DFT results

Task: estimate the DFT (r2SCAN) result for tetragonal Sr4La4Al5TaSi2O24 (P-42m, No. 111).
Answer: conventional cell volume (40 atoms) 435.6 Å³

Task: estimate the PET-MAD-S 1.6 (machine-learned potential) result for tetragonal BSnN2Cl (I-4m2, No. 119).
Answer: unit cell volume 134.4 Å³ and number of atoms in the cell 10